Simulation summary

crystal, symmetry, functional, wavelength of the dip in reflectivity [nm], reflectance at the dip minimum [%]
AuPd₈Y₃, R3m, r²SCAN, 650, 52
TaRu5, Cmmm, r²SCAN, 530, 65
Nb₂CS₂, R3̄m, r2SCAN+rVV10, 700, 28
Ba3Pd2Sb3, Cmcm, r2SCAN+rVV10, 690, 29
Nb2Se3S, P3m1, r2SCAN+rVV10, 620, 31
Sr2Zn4In3Sn, P-4m2, r²SCAN, 490, 54
La3IrC4, C2/m, r²SCAN, 520, 33
CuCaSr₃, Pm3̄m, r²SCAN, 430, 42
AgCuYLa, F4̄3m, r²SCAN, 520, 33
NbSe₅, Cmcm, r2SCAN+rVV10, 430, 29
MoHf₂Mg, P4/mmm, r²SCAN, 490, 44
FeMnSr₂O₆, Fm3̄m, r2SCAN+U, 710, 7
AlGaPt₂La, I4̄m2, r²SCAN, 480, 36
Y₄CO₃, P2/c, r²SCAN, 510, 7
Zn₄AgCa₂Si₃, P4̄m2, r²SCAN, 660, 42
stage-1 LiC₆, -, r²SCAN, 420, 6
AuP2, C2/c, r²SCAN, 670, 32
La2ON, R-3m, r²SCAN, 550, 1
NiSr₄, Pm3̄m, r²SCAN, 480, 55
BaSr2Ir, Cmcm, r2SCAN+rVV10, 480, 42
CrPtZn2, Fm-3m, r²SCAN, 500, 47
PdCo₂Ta₂, P4/mbm, r²SCAN, 510, 50
Ba3ScTe5, P63/mcm, r2SCAN+rVV10, 660, 23